Computed values

r²SCAN run on orthorhombic Na2Pt3Pb5 (Cmc21, No. 36) finished: formation energy = -0.31 eV per atom
r²SCAN run on trigonal AcScAu2Ge2 (P-3m1, No. 164) finished: states at Fermi level with spin-orbit coupling = 0.25 per eV per atom
r²SCAN run on rhombohedral AgZn6Ga (R-3, No. 148) finished: states at the Fermi level per eV per atom of its element (Ag 4d) = 0.041, states at the Fermi level per eV per atom of its element (Zn 3d) = 0.008, states at the Fermi level per eV per atom of its element (Ga 4s) = 0.072, states at the Fermi level per eV per atom of its element (Ga 4p) = 0.42
r²SCAN run on CaGaAs (Pnma) finished: quadrupole coupling size (Ga) = 30.8 MHz, highest NQR line (Ga) = 16.9 MHz, field gradient Vzz (As) = 17.4 ×10²¹ V/m², field gradient's asymmetry (As) = 0.41, quadrupole coupling size (As) = 131 MHz, highest NQR line (As) = 67.2 MHz
r²SCAN run on monoclinic BaCeMoN4 (P21/m, No. 11) finished: electron density of states mass = 17 m_e, effective density of conduction states at 300 K = 1.7e+21 per cm³, distance to the next conduction band = 0.00 eV, hole mass = 2.5 m_e, hole density of states mass = 4.0 m_e, effective density of valence states at 300 K = 2e+20 per cm³
r2SCAN+rVV10 run on monoclinic C16H8F4N2 (C2/c, No. 15) finished: volume = 9.5 Å³ per atom
r²SCAN run on L12 ZrRh3 (Pm-3m) finished: resistivity rise at 300 K = 0.36 % per K, resistivity at 77 K = 1.7 μΩ cm, resistivity of 8nm wire along best of three axes at 300 K = 19 μΩ cm, current weighted mean free path at 300 K = 7.3 nm, Drude lifetime at 300 K = 11 fs, electronic thermal conductivity by Wiedemann Franz at 300 K = 62 W/(m K)
r2SCAN+SOC run on Sr5As4 (Cmce) (remark: The undoped crystal's own electrons and holes change the coefficient by 10 μV/K or more up to 10¹⁸ per cm³ at 600 K and up to 10¹⁹ at 900 K, and the second set's often at heavier doping and lower temperature too. Those values hang on the gap, and on giving electrons and holes the same relaxation time. r2SCAN usually makes a gap too narrow. HSE06 gives these bands a gap of 1.03 eV) finished: undoped Seebeck coefficient (a, 600 K) = -633 μV/K, undoped Seebeck coefficient (a, 900 K) = -222 μV/K, undoped Seebeck coefficient (b, 600 K) = -41 μV/K, undoped Seebeck coefficient (b, 900 K) = -73 μV/K, undoped Seebeck coefficient (c, 600 K) = 79 μV/K, undoped Seebeck coefficient (c, 900 K) = 28 μV/K
r2SCAN+rVV10 run on Tl4Y3NpTe8 (R-3m) finished: band centre from the valence band top (filled shells, Np 5f) = -0.95 eV, electrons per atom (filled shells, Te 5s) = 1.7, band centre from the valence band top (filled shells, Te 5s) = -11.09 eV, electrons per atom (filled shells, Te 5p) = 4.5, band centre from the valence band top (filled shells, Te 5p) = -2.59 eV
r²SCAN run on tetragonal ordered Hf0.25Zr0.5Ti0.25 (I-4m2, No. 119) finished: volume = 21.6 Å³ per atom
vdW-DF3-opt2 run on thortveitite-type YPS, +1.5% equibiaxial strain in (100) finished: energy relative to the unstrained cell = 3.282 meV/atom, mean in-plane stress, positive in tension = 2.772 GPa
r²SCAN run on hexagonal scandium (Sc) (P63/mmc, No. 194) finished: mean Bader basin volume (Sc) = 24.6 Å³
r2SCAN+rVV10 run on CaLa2ZnN (P4/mmm) finished: field gradient Vzz (N) = 1.50 ×10²¹ V/m², field gradient's asymmetry (N) = 0.00, quadrupole coupling size (N) = 0.743 MHz, highest NQR line (N) = 0.557 MHz
r2SCAN shifted to the HSE06 gap run on monoclinic Rb2Ga2O(BO3)2 (P21/c, No. 14) finished: onset of direct absorption at 1 per μm = 6.12 eV, calculated onset above band gap = 0.50 eV, onset of direct absorption at 10 per μm = 7.06 eV, direct absorption at 589 nm = 0.00 per μm, efficiency of an ideal solar cell 0.5 μm thick by direct absorption = 0.0 %
r²SCAN run on orthorhombic Cu2C3N3H3I2 (Cmc21, No. 36) finished: hole mass (along b) = 1.9 m_e, hole mass (along c) = 2.2 m_e, hole mass (along a) = 2.5 m_e
r²SCAN run on tetragonal Cs3OsF7 (P4/mbm, No. 127) finished: formation energy = -2.60 eV per atom